DFT results

Formula, Symmetry, Functional, Remark, Largest instantaneous local moment along one axis by DMFT [μB], Paramagnet's largest lasting local moment along one axis by DMFT [μB], Gap of the paramagnet by DMFT [eV]
monoclinic HoCoB5O10, P2_1/c, "PBEsol+DMFT at 600 K, paramagnetic", 4f moments left out; 4f levels left out, 2.91, 2.90, 5.5